First-principles data

CaAgNi4 intermetallic (#119); GGA-PBEsol; volume of the unit cell 162.2 Å³; number of formula units Z 2